Simulation summary

NdScTe3 in R3c by r2SCAN => cell volume V (hexagonal axes, Z = 6) 1037 Å³
CuCdHgGaS4 in I-4 by PBEsol => cell volume V 342.5 Å³, number of atoms in the cell 16
Ba2Si3 in Cmcm by r2SCAN => cell volume V (20 atoms) 550.0 Å³
NiMo2O7 in P-1 by r2SCAN+U+rVV10 => cell volume V 288.6 Å³, number of atoms in the cell 20, volume per atom 14.43 Å³
Os2Si3 in Pbcn by LDA => cell volume V (Z = 8) 548.0 Å³
LiZnGe in P-6m2 by r2SCAN => cell volume V (Z = 3) 144.8 Å³
Ga2AsBi in I-42d by LDA => cell volume V 417.2 Å³, number of formula units Z 4, volume per atom 26.07 Å³
LiCu2Al in Fm-3m by r2SCAN => cell volume V 198.4 Å³, number of atoms in the cell 16, volume per atom 12.40 Å³
C11H15N3O3S in P-1 by r2SCAN+rVV10 => cell volume V (Z = 2) 580.1 Å³
Fe9Co2Pd in P4/mmm by r2SCAN => cell volume V (12 atoms) 143.6 Å³
magnesium tungstate in I41/a by PET-OMat-S (machine-learned potential) => cell volume V (Z = 4) 272.7 Å³
HfTi2Sn2C2 in R-3m by r2SCAN => cell volume V (hexagonal axes, Z = 3) 327.8 Å³
NiFBr in P21/m by r2SCAN+rVV10 => cell volume V (6 atoms) 107.9 Å³
RbScSSe in R3m by SevenNet-l3i5 (machine-learned potential) => cell volume V (hexagonal axes, 12 atoms) 313.0 Å³
CsNa2BP2 in I4/mmm by r2SCAN+rVV10 => cell volume V (12 atoms) 322.6 Å³
NbMo4 in R-3m by r2SCAN => cell volume V (hexagonal axes, Z = 3) 240.6 Å³